DFT results

vdW-DF-cx run on LiAg₂Cd (Fm3̄m) finished: cell volume (16 atoms) = 272.9 Å³